rutile GeO2 by r2SCAN -> magnetic moment per formula unit 0.00 μB
Ba3FeO5 in I422, tetragonal by r2SCAN -> magnetic moment 0.00 μB per formula unit
GdNiSi2 in Cmcm, orthorhombic by r2SCAN+rVV10 -> total spin moment per formula unit 0.00 μB
Ca4Ni3Rh3Ga2 in R-3m, rhombohedral by r2SCAN -> total spin moment 0.00 μB per formula unit